Q: What does r²SCAN+rVV10 give for neodymium sesquitelluride (Nd2Te3) in Pnma?
A: The vibrational free energy (50 K) is 18 meV/atom, the vibrational free energy (100 K) is 11 meV/atom, the vibrational free energy (200 K) is -18 meV/atom, the vibrational free energy (298 K) is -59 meV/atom, the vibrational free energy (600 K) is -229 meV/atom and the vibrational free energy (1000 K) is -513 meV/atom.